Simulation summary

formula & space group & case & functional & remark & result \\
\hline
Ca1 In5 S8 & F$\bar{4}$3m, No. 216 & - & r2SCAN+rVV10 & - & mean atomic volume 24.2 Å^3/atom \\
Ba1 S1 Se2 Zr1 & P4/mmm, No. 123 & - & HSE06 hybrid DFT & - & theoretical band-gap energy 0.82 eV \\
Hf1 Hg1 S2 & R3m, No. 160 & - & r2SCAN+rVV10 & - & energy above hull (E$_{hull}$) 47 meV/atom; E$_{coh}$ 4.70 eV per atom; calculated density 7.45 g/cc; formation energy E$_{f}$ calculated with spin–orbit coupling (SOC) -1.286 eV per atom \\
Ag1 Co1 Ta2 & Pmm2, No. 25 & - & optB88-vdW & - & net magnetic moment μ 0.03 Bohr magnetons per atom \\
As1 K1 Zn1 & P$\bar{6}$m2, No. 187 & - & HSE06 hybrid DFT & - & theoretical band-gap energy 1.06 eV \\
Pa1 Rb3 Sr2 Te6 & C2/m, No. 12 & - & r2SCAN+rVV10 & - & theoretical direct band gap with SOC 1.27 eV \\
Si$_{40}$N$_{40}$O$_{20}$ glass & - & substitutional S impurity at the O site & HSE06 hybrid DFT & this method failed its lab check in oxides; a learned potential made the glass; often metastable & standard deviation of the (+2/+1) charge transition level above the VBM across sites 0.61 eV; standard deviation of the (+2/0) charge transition level above the VBM across sites 0.36 eV \\
Pb1 Se1 Te2 Zn2 & P3m1, No. 156 & at 2 GPa & TPSSh & - & theoretical min. direct gap 1.237 eV \\
Lu (0001) [P6$_{3}$/mmc]/AlN (0001)A [P6$_{3}$mc] & - & - & r2SCAN+rVV10 & - & shortest nearest-neighbor distance across the interface 2.19 Å \\
B1 S3 Te4 Y8 & R$\bar{3}$m, No. 166 & - & r2SCAN+rVV10 & - & ω$_{p}$ 2.44 eV; Fermi-surface rms average of v$_{F}$ 4.26 ×10⁵ m/s; figure of merit ρ$_{0λ}$ 38.9 ×10⁻¹⁶ Ω m²; smallest principal plasma frequency 1.58 eV; maximum plasma frequency 2.78 eV; product of resistivity and electron mean free path along the most favourable axis 30.7 ×10⁻¹⁶ Ω m² \\
Ca1 Na2 O12 P4 & P4/nbm, No. 125 & for T = 300 K & r2SCAN meta-GGA & - & cubic-to-harmonic force ratio in percent at classical thermal displacements 13; off-diagonal contribution to lattice thermal conductivity in percent 18 \\
C8H28F10N4O2Ti2 & P21/c & at 2.5 GPa & LC-ωPBE & not the ground state & net magnetic moment μ 0.04 Bohr magnetons per atom \\